First-principles data

cubic CoRhZnSn (F-43m)
functional: r2SCAN + SOC
cobalt orbital moment m_orb for S ∥ c: 0.047 Bohr magnetons
local orbital moment on Co for spin quantisation along the a axis: 0.057 Bohr magnetons

rhombohedral SiAsTe3 (R-3)
functional: hybrid DFT (HSE06)
calculated direct band gap: 1.98 eV
density: 4.59 g cm⁻³
E_hull (compound itself excluded from the hull): 19 meV per atom